r²SCAN gives Pb4SnSe3Te2 (space group R3m, rhombohedral) a frequency of the lowest Γ-point optical mode (negative values denote imaginary frequencies) of -37.98 cm^-1.
r²SCAN gives pyrochlore dysprosium stannate a shear modulus of elasticity of 104 GPa and a Young modulus of 264 GPa.
r²SCAN gives AlB3As4 (space group R3m, rhombohedral) (pressure: 10 GPa) a length of lattice vector a of 3.428 Å, a unit-cell parameter c of 34.59 Å, a crystal density of 5.082 g/cc and a mean distance to the closest neighbouring atom of 2.066 Å.
r²SCAN predicts that Y3BiO2S4 (space group Cm, monoclinic) has a one-third of the trace of the high-frequency dielectric tensor of 7.126 and a direction-averaged n(0) of 2.669.